When a substitutional N impurity at the O site in beta-HfMo$_{2}$O$_{8}$ (space group C2/c, #15) (on the 8f position with (x, y, z) = (0.13, 0.46, 0.66)) is calculated with r²SCAN with HSE06 band edges, the (3+/2+) CTL above the VBM is 1.36 eV and the (3+/2+) CTL below the CBM is 3.01 eV.